{"compound": "BeCu2SiS4", "space_group": "I-42m", "method": "MACE-MPA-0 (machine-learned potential)", "conventional cell volume [Å³]": 270.6, "number of formula units Z": 2}
{"compound": "kyawthuite (BiSbO4)", "space_group": "C2/c", "method": "hybrid DFT (HSE06)", "unit cell volume [Å³]": 317.8, "number of atoms in the cell": 24}
{"compound": "K2BeZnAs2", "space_group": "Pmmn", "method": "r2SCAN+rVV10", "unit-cell volume [Å³]": 288.5, "number of atoms in the cell": 12}
{"compound": "CoPt3O6", "space_group": "Cmmm", "method": "hybrid DFT (HSE06)", "unit cell volume (Z = 2) [Å³]": 220.6, "volume per atom [Å³]": 11.03}
{"compound": "NaLiMgSe2", "space_group": "I-4m2", "method": "vdW-DF-cx", "unit cell volume (10 atoms) [Å³]": 236.3}
{"compound": "NaMn2N3", "space_group": "C2", "method": "DFT (r2SCAN)", "unit cell volume (Z = 6) [Å³]": 341.3}
{"compound": "CdCo2Mn3O8", "space_group": "C2/m", "method": "DFT (r2SCAN)", "cell volume V (Z = 2) [Å³]": 306.0}
{"compound": "OsBC", "space_group": "P63mc", "method": "PET-OMat-S (machine-learned potential)", "conventional cell volume [Å³]": 52.80, "number of atoms in the cell": 6, "volume per atom [Å³]": 8.800}
{"compound": "CuSb", "space_group": "Fm-3m", "method": "hybrid DFT (HSE06)", "cell volume V [Å³]": 157.3, "number of formula units Z": 4, "volume per atom [Å³]": 19.66}
{"compound": "Ta3WNi4", "space_group": "P4/mmm", "method": "DFT (r2SCAN)", "volume of the unit cell [Å³]": 111.5, "number of formula units Z": 1}
{"compound": "Ca2NbO4", "space_group": "I4/mmm", "method": "DFT (r2SCAN)", "unit cell volume [Å³]": 188.7, "number of atoms in the cell": 14}
{"compound": "RuCoAl2", "space_group": "Fm-3m", "method": "DFT-PBEsol", "unit cell volume [Å³]": 197.6, "number of atoms in the cell": 16}
{"compound": "Mg2SSe", "space_group": "P3m1", "method": "DFT-PBE", "unit cell volume [Å³]": 199.3, "number of formula units Z": 2, "volume per atom [Å³]": 24.91}
{"compound": "La4YZr3Bi2Sb2", "space_group": "C2", "method": "PET-OMat-S (machine-learned potential)", "unit-cell volume [Å³]": 709.3, "number of atoms in the cell": 24}
{"compound": "KNi5Sb2", "space_group": "R-3m", "method": "r2SCAN+rVV10", "cell volume V (hexagonal axes) [Å³]": 430.1, "number of formula units Z": 3, "volume per atom [Å³]": 17.92}
{"compound": "LaLi2Au3", "space_group": "P4/mmm", "method": "DFT-PBEsol", "volume of the conventional unit cell (Z = 1) [Å³]": 109.2}